DFT results

* tetragonal FeNi4Zn3 in #123: PBEsol+DMFT at 600 K with a fixed double counting, paramagnetic paramagnet's gap by DMFT 0.0 eV, largest instantaneous local moment along one axis by DMFT 2.68 μB, paramagnet's largest lasting local moment along one axis by DMFT 2.41 μB
* tetragonal Y5Ni2Bi in #140: PBEsol+DMFT at 600 K with a fixed double counting, paramagnetic paramagnet's gap by DMFT 0.0 eV, mass enhancement by DMFT 1.04, electronic heat capacity coefficient γ by DMFT, per formula unit 19.0 mJ/(mol K²), largest instantaneous local moment along one axis by DMFT 1.02 μB, paramagnet's largest lasting local moment along one axis by DMFT 0.04 μB
* rhombohedral Fe5Co4Ge in #166, double counting: fixed, bands: r2scan, kelvin: 600: r²SCAN+DMFT at 600 K with a fixed double counting, paramagnetic paramagnet's gap by DMFT 0.0 eV, paramagnet's largest lasting local moment along one axis by DMFT 2.43 μB, largest instantaneous local moment along one axis by DMFT 2.68 μB
* cubic LiMn3Te4 in #221, double counting: fixed, bands: r2scan, kelvin: 600: r²SCAN+DMFT at 600 K with a fixed double counting, paramagnetic paramagnet's gap by DMFT 0.0 eV, paramagnet's largest lasting local moment along one axis by DMFT 4.26 μB, largest instantaneous local moment along one axis by DMFT 4.33 μB
* trigonal NbV3Cr4Al4 in #164: r²SCAN+DMFT at 600 K with a fixed double counting, paramagnetic paramagnet's gap by DMFT 0.0 eV, instantaneous local moment by DMFT 2.87 μB, lasting local moment by DMFT 2.22 μB
* Co4Rh7Zn2Ga6Ge in P4/mmm, double counting: fixed, bands: r2scan, kelvin: 600: r²SCAN+DMFT at 600 K with a fixed double counting, paramagnetic paramagnet's gap by DMFT 0.0 eV, paramagnet's largest lasting local moment along one axis by DMFT 0.91 μB, largest instantaneous local moment along one axis by DMFT 1.57 μB
* hexagonal V2GaC in #194: r²SCAN+DMFT at 600 K with a fixed double counting, paramagnetic paramagnet's gap by DMFT 0.0 eV, mass enhancement by DMFT 1.20, electronic heat capacity coefficient γ by DMFT, per formula unit 6.2 mJ/(mol K²), largest instantaneous local moment along one axis by DMFT 1.77 μB, paramagnet's largest lasting local moment along one axis by DMFT 0.10 μB
* orthorhombic Co2Ni2PdAs in #63, double counting: fixed, bands: r2scan, kelvin: 600: r²SCAN+DMFT at 600 K with a fixed double counting, paramagnetic paramagnet's gap by DMFT 0.0 eV, paramagnet's largest lasting local moment along one axis by DMFT 0.74 μB, largest instantaneous local moment along one axis by DMFT 1.59 μB
* orthorhombic V2Pd4Au3 in #71, double counting: fixed, bands: pbesol, kelvin: 600: PBEsol+DMFT at 600 K with a fixed double counting, paramagnetic paramagnet's gap by DMFT 0.0 eV, mass enhancement by DMFT 1.73, electronic heat capacity coefficient γ by DMFT, per formula unit 28.1 mJ/(mol K²), paramagnet's largest lasting local moment along one axis by DMFT 1.11 μB, largest instantaneous local moment along one axis by DMFT 2.27 μB
* rhombohedral CrGa in #166, double counting: fixed, bands: r2scan, kelvin: 600: r²SCAN+DMFT at 600 K with a fixed double counting, paramagnetic paramagnet's gap by DMFT 0.0 eV
* trigonal TiTa2Fe8Al in #156: PBEsol+DMFT at 600 K with a fixed double counting, paramagnetic paramagnet's gap by DMFT 0.0 eV, mass enhancement by DMFT 1.94, electronic heat capacity coefficient γ by DMFT, per formula unit 101.1 mJ/(mol K²), largest instantaneous local moment along one axis by DMFT 1.97 μB, paramagnet's largest lasting local moment along one axis by DMFT 0.81 μB
* tetragonal FeRhGa2 in #139, double counting: fixed, bands: r2scan, kelvin: 600: r²SCAN+DMFT at 600 K with a fixed double counting, paramagnetic paramagnet's gap by DMFT 0.0 eV, paramagnet's largest lasting local moment along one axis by DMFT 1.31 μB
* TiFe4ZnSi2 in P4/mmm, double counting: fixed, bands: pbesol, kelvin: 600: PBEsol+DMFT at 600 K with a fixed double counting, paramagnetic paramagnet's gap by DMFT 0.0 eV, mass enhancement by DMFT 1.52, electronic heat capacity coefficient γ by DMFT, per formula unit 27.0 mJ/(mol K²), paramagnet's largest lasting local moment along one axis by DMFT 0.32 μB, largest instantaneous local moment along one axis by DMFT 1.68 μB
* ScFe4Al8 in I4/mmm: r²SCAN+DMFT at 600 K with a fixed double counting, paramagnetic paramagnet's gap by DMFT 0.0 eV, instantaneous local moment by DMFT 1.834 μB, lasting local moment by DMFT 0.84 μB
* tetragonal VCo in #141, double counting: fixed, bands: r2scan, kelvin: 600: r²SCAN+DMFT at 600 K with a fixed double counting, paramagnetic paramagnet's gap by DMFT 0.0 eV, mass enhancement by DMFT 1.30
* orthorhombic Pd3Si in #62: PBEsol+DMFT at 600 K with a fixed double counting, paramagnetic paramagnet's gap by DMFT 0.0 eV, mass enhancement by DMFT 1.03, electronic heat capacity coefficient γ by DMFT, per formula unit 1.5 mJ/(mol K²), largest instantaneous local moment along one axis by DMFT 0.69 μB, paramagnet's largest lasting local moment along one axis by DMFT 0.01 μB